Simulation summary

Calculations on the Y-Ni-Cu-Zn compound YNiCu2Zn in Imm2, #44 with r2SCAN yield a distance to the convex hull of 81 meV/atom, a cohesive energy of the solid of 3.84 eV per atom, a density of states at the Fermi level of 0.52 per eV per atom, a γ_band of 6.15 mJ/(mol K²) and a density ρ of 7.21 g/cc.
Calculations on ZrPd9Al2 in P4/mmm with r2SCAN yield a distance to the convex hull of 22 meV/atom, a cohesive energy of the solid of 4.85 eV per atom, a density of states at the Fermi level of 0.52 per eV per atom, a γ_band of 14.6 mJ/(mol K²) and a density ρ of 10.16 g/cc.
Calculations on the La-Ag-Zn-Ga compound La2Ag3Zn4Ga in P-4m2, #115 with r2SCAN yield a distance to the convex hull of 71 meV/atom, a cohesive energy of the solid of 2.83 eV per atom, a density of states at the Fermi level of 0.68 per eV per atom, a γ_band of 16.1 mJ/(mol K²) and a density ρ of 7.48 g/cc.
With r2SCAN, we obtain for the Y-Fe-In compound YFe2In in Pmma, #51 a distance to the convex hull of 82 meV/atom, a cohesive energy of the solid of 4.19 eV per atom, a density of states at the Fermi level of 0.61 per eV per atom, a γ_band of 5.80 mJ/(mol K²) and a density ρ of 6.96 g/cc.
With r2SCAN, we obtain for Hf2ZrPdCu2Al3 in Amm2, #38 a distance to the convex hull of 0.0 meV/atom, a cohesive energy of the solid of 5.15 eV per atom, a density of states at the Fermi level of 0.39 per eV per atom, a γ_band of 8.19 mJ/(mol K²), a density ρ of 8.47 g/cc and a formation energy per atom including spin-orbit coupling of -0.590 eV per atom.
With r2SCAN, we obtain for YCu6O8Br in Fm-3m, #225 a distance to the convex hull of 0.0 meV/atom, a cohesive energy of the solid of 4.48 eV per atom, a density of states at the Fermi level of 0.11 per eV per atom, a γ_band of 4.3 mJ/(mol K²) and a density ρ of 5.79 g/cc.
With r2SCAN, we obtain for NbRhGe (niobium rhodium germanide) in P-6m2, #187 a distance to the convex hull of 77 meV/atom, a cohesive energy of the solid of 5.84 eV per atom, a density of states at the Fermi level of 0.28 per eV per atom, a γ_band of 1.95 mJ/(mol K²) and a density ρ of 9.73 g/cc.
Calculations on La2Ni3Zn2 in C2/m with r2SCAN yield a distance to the convex hull of 73 meV/atom, a cohesive energy of the solid of 3.83 eV per atom, a density of states at the Fermi level of 0.59 per eV per atom, a γ_band of 9.80 mJ/(mol K²) and a density ρ of 7.61 g/cc.
With PBEsol+DMFT, we obtain for the Fe-Al compound Fe2Al in I4/mcm, #140 a coefficient of the T-linear term in the electronic heat capacity of 87.90 mJ/(mol K²).
With r2SCAN, we obtain for MgGe2O5 in P-1 a molar heat capacity at constant volume at 50 K of 11.2 J/(mol K), a molar heat capacity at constant volume at 100 K of 44.8 J/(mol K), a molar heat capacity at constant volume at 200 K of 104.8 J/(mol K), a molar heat capacity at constant volume at 298 K of 140.0 J/(mol K), a molar heat capacity at constant volume at 600 K of 180.0 J/(mol K) and a molar heat capacity at constant volume at 1000 K of 192.0 J/(mol K).
With PBEsol+DMFT, we obtain for the Ru-Rh-Co-Al compound RuRhCoAl in P3m1, #156 a coefficient of the T-linear term in the electronic heat capacity of 38.764 mJ/(mol K²).
With a learned potential, harmonic, on a structure that the potential relaxed and DFT didn't, we obtain for Ta2OsC3 (tantalum osmium carbide) in P-62m, #189 an upper-to-lower edge frequency ratio of the lowest phonon band gap (machine-learning potential, 1 if no gap) of 2.01, a ZPE (MLIP) of 75.9 meV/atom and a vibrational entropy at 298 K by a learned potential of 117.0 J/(mol K).
With PBEsol+DMFT, we obtain for ordered CdW0.5Mo0.5N2 in P-6m2, #187 a coefficient of the T-linear term in the electronic heat capacity of 0.816 mJ/(mol K²).
Calculations on K2Mn3Te4 in Ibam with r2SCAN+rVV10 yield a molar heat capacity at constant volume at 50 K of 111.6 J/(mol K), a molar heat capacity at constant volume at 100 K of 176.4 J/(mol K), a molar heat capacity at constant volume at 200 K of 209.7 J/(mol K), a molar heat capacity at constant volume at 298 K of 217.8 J/(mol K), a molar heat capacity at constant volume at 600 K of 222.3 J/(mol K) and a molar heat capacity at constant volume at 1000 K of 224.1 J/(mol K).
With r2SCAN, we obtain for LaScPt2Sn2 in P-3m1 a distance to the convex hull of 20 meV/atom, a cohesive energy of the solid of 5.42 eV per atom, a density of states at the Fermi level of 0.31 per eV per atom, a γ_band of 4.44 mJ/(mol K²), a density ρ of 10 g/cc and a formation energy per atom including spin-orbit coupling of -1.098 eV per atom.
With r2SCAN, we obtain for SrZn6Ga4 in P-6m2 a distance to the convex hull of 97 meV/atom, a cohesive energy of the solid of 2.15 eV per atom, a density of states at the Fermi level of 0.22 per eV per atom, a γ_band of 5.7 mJ/(mol K²) and a density ρ of 6.50 g/cc.